| Compound | Space group | Functional | Remark | Result |
|---|---|---|---|---|
| HfZn2Al | P4/mmm, #123 | r2SCAN | - | conventional cell volume 64.44 Å³; number of formula units Z 1 |
| NbAu2 | P6/mmm, #191 | r2SCAN | - | unit cell volume 51.64 Å³; number of atoms in the cell 3; volume per atom 17.21 Å³ |
| CaCuO2 | P4/mmm, #123 | r2SCAN | - | cell volume V (4 atoms) 46.51 Å³ |
| PtAlO2 | R-3m | rVV10 | - | volume of the conventional unit cell (hexagonal axes) 130.9 Å³; number of formula units Z 3 |
| GaAl2P3 | P3m1, #156 | GFN1-xTB (tight binding) | - | cell volume V 130.6 Å³; number of formula units Z 1 |
| URe2 | Fd-3m | r2SCAN | doubtful | conventional cell volume (Z = 8) 437.1 Å³; volume per atom 18.21 Å³ |
| Co4Ni | P21/m | r2SCAN | - | unit cell volume 106.1 Å³; number of atoms in the cell 10; volume per atom 10.61 Å³ |
| LiBiO2 | C2/c, #15 | PBEsol | - | conventional cell volume 239.9 Å³; number of formula units Z 4; volume per atom 14.99 Å³ |
| Ti4N | Pm-3m, #221 | r2SCAN | - | volume of the conventional unit cell 71.89 Å³; number of formula units Z 1 |
| MoZn3In8Sn4Sb15Se | Cm, #8 | r²SCAN+rVV10 | - | unit cell volume (64 atoms) 2072 Å³ |
| W3VN4 | Fmm2 | SevenNet-l3i5 (machine-learned potential) | - | volume of the unit cell 645.5 Å³; number of atoms in the cell 64; volume per atom 10.09 Å³ |
| iron oxyfluoride | Pmn2_1, #31 | r2SCAN | - | conventional cell volume (Z = 2) 65.40 Å³; volume per atom 10.90 Å³ |
| B19 VPt | - | r2SCAN | - | volume of the conventional unit cell 56.06 Å³; number of formula units Z 2 |
| Zn4PTe2Br | Pmm2 | PBE | - | unit-cell volume 218.9 Å³; number of formula units Z 1 |
| CsGaMo2O8 | P-3m1, #164 | r2SCAN | - | unit-cell volume (Z = 1) 223.8 Å³ |
| PbSi6 | R-3m, #166 | r2SCAN | - | unit cell volume (hexagonal axes) 2787 Å³; number of formula units Z 18 |
| Au3Ti8N6 | R-3m, #166 | r2SCAN | - | conventional cell volume (hexagonal axes) 600.3 Å³; number of atoms in the cell 51; volume per atom 11.77 Å³ |
| Ta3FeCo7Sn | R3m, #160 | MACE-MPA-0 (machine-learned potential) | - | unit cell volume (hexagonal axes, Z = 3) 467.5 Å³; volume per atom 12.99 Å³ |
| Pb5HgS3Te3 | P3m1 | PBEsol | - | conventional cell volume 436.9 Å³; number of atoms in the cell 12 |
| NbTi2Ru3 | P4/mmm | PET-OMAD-S (machine-learned potential) | - | cell volume (6 atoms) 87.30 Å³ |
| LiAlH4 | P21/c | r2SCAN | - | unit cell volume (Z = 2) 101.4 Å³ |
| KRbAsOF5 | Imm2, #44 | HSE06 | - | unit cell volume 310.5 Å³; number of atoms in the cell 18; volume per atom 17.25 Å³ |
| HfSSe | R3m | PET-OMat-S+D3(BJ) (machine-learned potential) | - | conventional cell volume (hexagonal axes, Z = 3) 203.0 Å³; volume per atom 22.55 Å³ |
| Nb4Co3IrPb4 | P-43m, #215 | HSE06 | - | unit cell volume 222.3 Å³; number of formula units Z 1 |